## MoTe₄Ti₄ (I4/m, tetragonal)
r²SCAN results
magnetic moment: 0.00 μB/formula unit

## GeMn₂Si (P2₁, monoclinic)
HISS results
total spin moment: 7.83 μB per formula unit

## Cs3SeS2 (P2/m)
r2SCAN+rVV10 results
M_tot: 0.00 μB per formula unit

## AgFeSe2 (Ibam)
r²SCAN results
total magnetic moment: 0.00 μB/formula unit

## RbGeBr₃ (rubidium germanium tribromide) (P4/mbm, tetragonal)
r2SCAN+rVV10 results
M_tot: 0.00 μB per formula unit

## SrEu(CO3)2 (P3m1)
r²SCAN results
remark: the magnetic order is undecided
total magnetic moment: 7.0 μB/formula unit

## LiCo2O3 (C2/c)
PBEsol results
remark: another spin order may be lower
magnetic moment: 2.92 μB/formula unit

## ZrGe₂ (zirconium digermanide) (Cmcm, orthorhombic)
PBE results
magnetic moment: 0.00 μB per formula unit

## CoNiPd₁₀ (I4/mmm, tetragonal)
PBEsol results
remark: another spin order may be lower
total magnetic moment: 5.49 μB/formula unit

## Ru3PdGa4 (Pmmm)
r²SCAN results
magnetic moment: 0.00 μB/formula unit

## Ge₆Rh₇Y₄ (Im3̄m, cubic)
revTPSS results
net moment per formula unit: 0.00 μB

## gamma-Bi₂MoO₆
r2SCAN+U results
magnetic moment: 0.00 μB/formula unit

## B₂C₂Li (Pbcn, orthorhombic)
r²SCAN results
net magnetic moment per f.u.: 0.00 Bohr magnetons

## Co₄Fe₅Ge (C2/m, monoclinic)
r²SCAN results
net magnetic moment per f.u.: 20.6 Bohr magnetons

## BrCu₄I₃ (Pm, monoclinic)
r²SCAN results
magnetic moment per formula unit: 0.00 μB

## Pd12Au6Sn (R-3)
r²SCAN results
magnetic moment: 0.00 μB per formula unit

## Mg₂P₂Sr (I4/mmm, tetragonal)
HSE06 results
magnetic moment: 0.00 μB/formula unit

## AgBaTl₃ (I4mm, tetragonal)
r²SCAN results
net magnetic moment per f.u.: 0.00 Bohr magnetons

## Bi₁₆FeO₅₆Sn₁₅ (P1̄, triclinic)
r²SCAN results
remark: the magnetic order is undecided
total spin moment: 4.00 μB per formula unit

## Na2Sr2Ti4VSi2O16(PO4) (Pc)
r²SCAN results
magnetic moment: 0.00 μB per formula unit

## CoGa₅Sm (P4/mmm, tetragonal)
r²SCAN results
remark: 4f moments left out
total magnetic moment: 0.00 μB per formula unit

## Y2Bi3Te (P4/nmm)
r2SCAN+rVV10 results
magnetic moment: 0.00 μB/formula unit

## BaFeSn₃ (I4mm, tetragonal)
r²SCAN results
magnetic moment: 0.00 μB/formula unit

## MoTeSe (P63mc)
HSE06+D3 results
magnetic moment per formula unit: 0.00 μB